First-principles data

With r²SCAN with HSE06 band edges, we obtain for an Ag self-interstitial in AgAuO$_2$ in P2$_1$/c (in equilibrium with the competing phases the host would decompose into) an energy of formation for net charge 0 with the electron chemical potential at the VBM of 1.74 eV.
With r²SCAN with HSE06 band edges, we obtain for an O-site vacancy in Sr$_2$GeO$_4$ (strontium orthogermanate) in P2$_1$/c (Wyck. 4e, frac. coords 0.33 0.75 0.31, defect's lowest-energy growth limit) an energy of formation for net charge 0 with the electron chemical potential at the VBM of 0.15 eV.
With r²SCAN with HSE06 band edges, we obtain for Ni on Mg's site in Ag2MgSiSe3S in Cm (in the growth that favours it most) an energy of formation for net charge +2 with the electron chemical potential at the VBM of 0.87 eV, an energy of formation for net charge +1 with the electron chemical potential at the VBM of 0.56 eV, an energy of formation for net charge 0 with the electron chemical potential at the VBM of 0.40 eV, an energy of formation for net charge -1 with the electron chemical potential at the VBM of 1.64 eV and an energy of formation for net charge -2 with the electron chemical potential at the VBM of 4.39 eV.
With r²SCAN with HSE06 band edges, we obtain for C on N's site in SrSiN2 in P21/c (site 4e at 0.28 0.73 0.12, in the growth that favours it most) an energy of formation for net charge +1 with the electron chemical potential at the VBM of 1.11 eV, an energy of formation for net charge 0 with the electron chemical potential at the VBM of 1.65 eV and an energy of formation for net charge -1 with the electron chemical potential at the VBM of 3.19 eV.
With r²SCAN+rVV10 with HSE06 band edges, we obtain for a Cl substitutional on O in dehydroxylated pyrophyllite (Al$_2$Si$_4$O$_{11}$) (1a position (0, 0, 0), optimal growth conditions for forming this defect) (remark: further charges may be stable) an energy of formation for net charge +1 with the electron chemical potential at the VBM of -2.61 eV, an energy of formation for net charge 0 with the electron chemical potential at the VBM of 1.84 eV and an energy of formation for net charge -1 with the electron chemical potential at the VBM of 6.24 eV.
With r²SCAN+rVV10 with HSE06 band edges, we obtain for H at an interstitial site in Nb$_3$TeI$_7$ in P3m1 (in equilibrium with the competing phases the host would decompose into) an energy of formation for net charge +1 with the electron chemical potential at the VBM of 0.74 eV, an energy of formation for net charge 0 with the electron chemical potential at the VBM of 1.33 eV and an energy of formation for net charge -1 with the electron chemical potential at the VBM of 2.51 eV.
With r²SCAN+rVV10 with HSE06 band edges, we obtain for H at an interstitial site in CuZn$_2$AlTe$_4$ in I-42m (under the most favorable growth conditions for the defect) an energy of formation for net charge +1 with the electron chemical potential at the VBM of 1.25 eV, an energy of formation for net charge -1 with the electron chemical potential at the VBM of 2.81 eV, an energy of formation for net charge -2 with the electron chemical potential at the VBM of 5.83 eV and an energy of formation for net charge -3 with the electron chemical potential at the VBM of 8.10 eV.
With r²SCAN+rVV10 with HSE06 band edges, we obtain for an O self-interstitial in Sr$_4$As$_2$O in I4/mmm (under the most favorable growth conditions for the defect) (remark: further charges may be stable) an energy of formation for net charge 0 with the electron chemical potential at the VBM of 1.80 eV and an energy of formation for net charge -2 with the electron chemical potential at the VBM of 3.32 eV.
Calculations on antisite Ti on the Hf sublattice in Hf$_2$TiS$_6$ in C2/m (under the most favorable growth conditions for the defect) with r²SCAN+rVV10 with HSE06 band edges yield an energy of formation for net charge +2 with the electron chemical potential at the VBM of 0.55 eV, an energy of formation for net charge 0 with the electron chemical potential at the VBM of 0.14 eV and an energy of formation for net charge -1 with the electron chemical potential at the VBM of 1.48 eV.
With r²SCAN with HSE06 band edges, we obtain for a Cl substitutional on O in BaSi$_4$O$_9$ in P321 (6g site at (0.11, 0.79, 0.33), under growth conditions most favorable to the defect) (remark: further charges may be stable) an energy of formation for net charge 0 with the electron chemical potential at the VBM of 5.05 eV and an energy of formation for net charge -1 with the electron chemical potential at the VBM of 9.76 eV.
Calculations on Cd on Zn's site in Cd2ZnTe3 in Cc (in the growth that favours it most) with r²SCAN+rVV10 with HSE06 band edges yield an energy of formation for net charge 0 with the electron chemical potential at the VBM of 0.04 eV.
With r²SCAN with HSE06 band edges, we obtain for Cu on Hf's site in Cu2HfTe2Se in C2/m (in the growth that favours it most) (remark: further charges may be stable) an energy of formation for net charge -1 with the electron chemical potential at the VBM of 1.82 eV, an energy of formation for net charge -2 with the electron chemical potential at the VBM of 1.90 eV and an energy of formation for net charge -3 with the electron chemical potential at the VBM of 2.77 eV.
Calculations on F on O's site in Dy2OS2 in Pnma (in the growth that favours it most) with r²SCAN with HSE06 band edges (remark: further charges may be stable) yield an energy of formation for net charge +1 with the electron chemical potential at the VBM of -2.39 eV.
Calculations on a Sn substitutional on In in InAsS$_4$ in I-4 (under the most favorable growth conditions for the defect) with r²SCAN+rVV10 with HSE06 band edges (remark: further charges may be stable) yield an energy of formation for net charge +1 with the electron chemical potential at the VBM of -0.87 eV, an energy of formation for net charge 0 with the electron chemical potential at the VBM of 1.13 eV and an energy of formation for net charge -1 with the electron chemical potential at the VBM of 3.03 eV.
Calculations on Te vacancy in AgInTeSe in I212121 (in the growth that favours it most) with r²SCAN+rVV10 with HSE06 band edges yield an energy of formation for net charge +2 with the electron chemical potential at the VBM of 1.38 eV, an energy of formation for net charge 0 with the electron chemical potential at the VBM of 1.73 eV and an energy of formation for net charge -2 with the electron chemical potential at the VBM of 3.50 eV.
With r²SCAN+rVV10 with HSE06 band edges, we obtain for F on O's site in PdSeO3 in C2/m (site 8j at 0.22 0.31 0.71, in equilibrium with the phases into which the crystal would decompose) an energy of formation for net charge +1 with the electron chemical potential at the VBM of 0.17 eV, an energy of formation for net charge 0 with the electron chemical potential at the VBM of 1.39 eV and an energy of formation for net charge -1 with the electron chemical potential at the VBM of 3.20 eV.
With r²SCAN with HSE06 band edges, we obtain for a N substitutional on S in CaY$_2$S$_4$ in Pnma (4c site at fractional coordinates (0.47, 0.25, 0.12), growth optimized for forming this defect) an energy of formation for net charge +2 with the electron chemical potential at the VBM of 1.92 eV, an energy of formation for net charge 0 with the electron chemical potential at the VBM of 2.33 eV and an energy of formation for net charge -1 with the electron chemical potential at the VBM of 2.88 eV.
With r²SCAN with HSE06 band edges, we obtain for O vacancy in Sr2Bi2O2Se3 in C2/m (in the growth that favours it most) (remark: further charges may be stable) an energy of formation for net charge +2 with the electron chemical potential at the VBM of -0.06 eV, an energy of formation for net charge +1 with the electron chemical potential at the VBM of 0.76 eV and an energy of formation for net charge 0 with the electron chemical potential at the VBM of 1.43 eV.
With r²SCAN with HSE06 band edges, we obtain for Si on B's site in Ba2MgB6O12 in R-3 (in the growth that favours it most) an energy of formation for net charge +1 with the electron chemical potential at the VBM of -1.45 eV, an energy of formation for net charge 0 with the electron chemical potential at the VBM of 3.21 eV and an energy of formation for net charge -1 with the electron chemical potential at the VBM of 7.23 eV.
With r²SCAN+rVV10 with HSE06 band edges, we obtain for a H-site vacancy in C$_{22}$H$_8$F$_8$ in P-1 (Wyckoff 2i, x = 0.52, y = 0.44, z = 0.86, growth conditions giving the defect its lowest formation energy) an energy of formation for net charge +1 with the electron chemical potential at the VBM of 2.54 eV, an energy of formation for net charge 0 with the electron chemical potential at the VBM of 1.81 eV and an energy of formation for net charge -1 with the electron chemical potential at the VBM of 4.79 eV.
Calculations on a Se substitutional on P in Ag$_3$Sn$_2$Ge$_3$P$_6$ in I-43m (under the most favorable growth conditions for the defect) with r²SCAN with HSE06 band edges (remark: further charges may be stable) yield an energy of formation for net charge +1 with the electron chemical potential at the VBM of 0.99 eV and an energy of formation for net charge -1 with the electron chemical potential at the VBM of 1.87 eV.
Calculations on an O substitutional on Cl in Mg(NH$_3$)$_2$Cl$_2$ (magnesium chloride diammoniate) in C2/m (in equilibrium with the competing phases the host would decompose into) with r²SCAN+rVV10 with HSE06 band edges (remark: The perfect crystal gains by a distortion that a defect or a carrier set off in another calculation, so it is probably unstable at 0 K, and these numbers are for the undistorted form) yield an energy of formation for net charge +1 with the electron chemical potential at the VBM of 2.03 eV, an energy of formation for net charge 0 with the electron chemical potential at the VBM of 3.32 eV and an energy of formation for net charge -1 with the electron chemical potential at the VBM of 6.01 eV.
Calculations on a Mg-site vacancy in spinel magnesium orthosilicate (under the most favorable growth conditions for the defect) with r²SCAN with HSE06 band edges yield an energy of formation for net charge +2 with the electron chemical potential at the VBM of 4.16 eV, an energy of formation for net charge -1 with the electron chemical potential at the VBM of 5.29 eV and an energy of formation for net charge -2 with the electron chemical potential at the VBM of 8.01 eV.
With r²SCAN with HSE06 band edges, we obtain for a Li substitutional on Zn in ZnAlON in Pmc2$_1$ (in equilibrium with the competing phases the host would decompose into) (remark: further charges may be stable) an energy of formation for net charge 0 with the electron chemical potential at the VBM of 2.18 eV and an energy of formation for net charge -1 with the electron chemical potential at the VBM of 3.46 eV.